DFT results

| Compound | Symmetry | Theory | Result |
|---|---|---|---|
| Ag4SnGe | P1 | SevenNet-l3i5 (machine-learned potential) | unit cell volume 116.7 Å³; number of atoms in the cell 6 |
| Mg<sub>3</sub>O<sub>6</sub>Ru | R-3 | r²SCAN | unit cell volume (hexagonal axes) 640.8 Å³; number of formula units Z 6 |
| Al<sub>2</sub>As<sub>2</sub>TeZn | Pmn2<sub>1</sub> | r²SCAN | conventional cell volume (Z = 2) 295.3 Å³ |
| PbSrHfNbO6 | F-43m, #216 | GGA-PBEsol | cell volume V (40 atoms) 539.7 Å³ |
| Fe<sub>2</sub>GaMn | I4/mmm | GGA-PBEsol | cell volume V 89.55 Å³; number of formula units Z 2 |
| CoGe<sub>2</sub>NiTiZr | Pm | PET-OMat-S (machine-learned potential) | volume of the unit cell 178.3 Å³; number of formula units Z 2 |
| fluorite-type In<sub>2</sub>Pt | - | HSEsol | conventional cell volume 255.0 Å³; number of atoms in the cell 12 |
| AuO<sub>6</sub>Sr<sub>2</sub>Y | Fm-3m | GGA-PBEsol | unit cell volume 554.6 Å³; number of atoms in the cell 40 |